When Ta2Co3Cu (No. 166) (+2.25% [0001]/[1-100] shear strain) is calculated with CHGNet 0.3.0 (machine-learned potential), the lowest optical-branch frequency at the BZ center (negative for an imaginary mode) is -86.32 cm^-1.
When manganese aluminate spinel is calculated with HSE06, the calculated band gap is 4.61 eV.